First-principles data

trigonal TlPdRhF6 (space group P312, No. 149); r²SCAN; electrons per atom (filled shells, Rh 4d): 7.1; band centre from the valence band top (filled shells, Rh 4d): -1.91 eV; electrons per atom (filled shells, F 2p): 5.6; band centre from the valence band top (filled shells, F 2p): -4.53 eV
monoclinic Ag2CuS2 (space group P21/c, No. 14); PET-OMAD-S (machine-learned potential); volume: 17 Å³ per atom
KCu4As2 (space group R-3m); a learned potential, on slabs that it relaxed and DFT didn't; mean surface energy of the equilibrium shape, from slabs that a learned potential relaxed and DFT didn't: 0.83 J/m²; share of the equilibrium shape on its main form of face, from slabs that a learned potential relaxed and DFT didn't: 26 %; flatness of the equilibrium shape, from slabs that a learned potential relaxed and DFT didn't: 1.36; elongation of the equilibrium shape, from slabs that a learned potential relaxed and DFT didn't: 1; sphericity of the equilibrium shape, from slabs that a learned potential relaxed and DFT didn't: 0.95
tetragonal Ag2InGaS4 (space group I-4, No. 82), hole transport; HSE06+SOC; highest power factor over relaxation time (300 K): 13 ×10¹⁰ W/(m K² s); highest power factor over relaxation time (600 K): 35 ×10¹⁰ W/(m K² s); highest power factor over relaxation time (900 K): 50 ×10¹⁰ W/(m K² s)